DFT results

| Formula | Space group | Case | Method | Remark | Result |
|---|---|---|---|---|---|
| alpha-cuprous aluminum tetrachloride | - | O at the Cl position (O_Cl) | r²SCAN with HSE06 band edges | - | zero phonon line (electron capture at charge 0) 2.67 eV; relaxation energy (electron capture at charge 0) 0.58 eV; mean phonon energy (electron capture at charge 0) 46 meV; classical barrier to nonradiative capture (electron capture at charge 0) 1.87 eV; emission peak if radiative (electron capture at charge 0) 2.09 eV; emission width at 300 K (electron capture at charge 0) 0.46 eV |
| β-silicon nitride | P63/m | Cd at the Si position (Cd_Si) | HSE06 hybrid DFT | further charges may be stable | zero phonon line (electron capture at charge -1) 4.29 eV; relaxation energy (electron capture at charge -1) 0.90 eV; mean phonon energy (electron capture at charge -1) 94 meV; lower bound on the Huang Rhys factor (electron capture at charge -1) 9.5; classical barrier to nonradiative capture (electron capture at charge -1) 3.22 eV; emission peak if radiative (electron capture at charge -1) 3.40 eV |
| Ge4Se9 | Pca21 | H interstitial defect (H_i) | r²SCAN+rVV10 with HSE06 band edges | - | zero phonon line (electron capture at charge 0) 1.25 eV; relaxation energy (electron capture at charge 0) 1.09 eV |
| cadmium pyroborate | P-1 | N at the O position (N_O), on the 2i (0.48, 0.15, 0.7) site | r²SCAN with HSE06 band edges | - | zero phonon line (hole capture at charge -1) 2.33 eV; relaxation energy (hole capture at charge -1) 0.98 eV; mean phonon energy (hole capture at charge -1) 81 meV; classical barrier to nonradiative capture (hole capture at charge -1) 0.46 eV; emission peak if radiative (hole capture at charge -1) 1.35 eV; emission width at 300 K (hole capture at charge -1) 0.69 eV |
| W2O3(PO4)2 | Pnma | C at the O position (C_O), 4c site (0.33, 0.25, 0.52) | r²SCAN with HSE06 band edges | further charges may be stable | zero phonon line (hole capture at charge +1) 2.53 eV; relaxation energy (hole capture at charge +1) 1.32 eV; mean phonon energy (hole capture at charge +1) 93 meV; lower bound on the Huang Rhys factor (hole capture at charge +1) 14.2; classical barrier to nonradiative capture (hole capture at charge +1) 0.28 eV; emission peak if radiative (hole capture at charge +1) 1.21 eV |
| dicalcium aluminate | Fmmm | N at the O position (N_O), crystallographic site 16n, (x, y, z) = (0.22, 0, 0.11) | r²SCAN with HSE06 band edges | - | zero phonon line (electron capture at charge 0) 3.08 eV; relaxation energy (electron capture at charge 0) 1.27 eV; mean phonon energy (electron capture at charge 0) 67 meV; lower bound on the Huang Rhys factor (electron capture at charge 0) 18.9; emission peak if radiative (electron capture at charge 0) 1.81 eV |
| La2ScAlO6 | P21/c | La vacancy defect (Vac_La) | r²SCAN with HSE06 band edges | further charges may be stable | zero phonon line (electron capture at charge -2) 4.57 eV; relaxation energy (electron capture at charge -2) 1.24 eV; mean phonon energy (electron capture at charge -2) 57 meV; lower bound on the Huang Rhys factor (electron capture at charge -2) 21.7; classical barrier to nonradiative capture (electron capture at charge -2) 2.24 eV; emission peak if radiative (electron capture at charge -2) 3.33 eV |
| Ba2SiSe4 | P21/m | Se-on-Si antisite (Se_Si) | r²SCAN+rVV10 with HSE06 band edges | further charges may be stable | zero phonon line (electron capture at charge -1) 1.66 eV; relaxation energy (electron capture at charge -1) 0.80 eV; mean phonon energy (electron capture at charge -1) 17 meV; lower bound on the Huang Rhys factor (electron capture at charge -1) 46.5; classical barrier to nonradiative capture (electron capture at charge -1) 0.23 eV; emission peak if radiative (electron capture at charge -1) 0.86 eV |
| AgAlSiSe4 | I-4 | Se on Si's site | r²SCAN+rVV10 with HSE06 band edges | further charges may be stable | zero phonon line (hole capture at charge -1) 1.64 eV; relaxation energy (hole capture at charge -1) 0.58 eV; mean phonon energy (hole capture at charge -1) 15 meV; lower bound on the Huang Rhys factor (hole capture at charge -1) 37.2; classical barrier to nonradiative capture (hole capture at charge -1) 0.49 eV; emission peak if radiative (hole capture at charge -1) 1.06 eV |
| La2ZnPdO6 | P21/c | vanadium at the Zn position | r²SCAN with HSE06 band edges | further charges may be stable | zero phonon line (hole capture at charge +2) 1.58 eV; relaxation energy (hole capture at charge +2) 0.41 eV; mean phonon energy (hole capture at charge +2) 63 meV; lower bound on the Huang Rhys factor (hole capture at charge +2) 6.4; classical barrier to nonradiative capture (hole capture at charge +2) 0.85 eV; emission peak if radiative (hole capture at charge +2) 1.18 eV |
| BeAl2SiN4 | I-42m | Mn at the Al position (Mn_Al) | r²SCAN with HSE06 band edges | - | zero phonon line (electron capture at charge +1) 2.51 eV; relaxation energy (electron capture at charge +1) 0.75 eV; mean phonon energy (electron capture at charge +1) 93 meV; lower bound on the Huang Rhys factor (electron capture at charge +1) 8.0; classical barrier to nonradiative capture (electron capture at charge +1) 1.03 eV; emission peak if radiative (electron capture at charge +1) 1.76 eV |
| GaAlTe3 | Cc | Te-on-Ga antisite (Te_Ga) | r²SCAN+rVV10 with HSE06 band edges | - | zero phonon line (electron capture at charge 0) 0.79 eV; relaxation energy (electron capture at charge 0) 0.36 eV; mean phonon energy (electron capture at charge 0) 19 meV; lower bound on the Huang Rhys factor (electron capture at charge 0) 18.7; classical barrier to nonradiative capture (electron capture at charge 0) 0.13 eV; emission peak if radiative (electron capture at charge 0) 0.43 eV |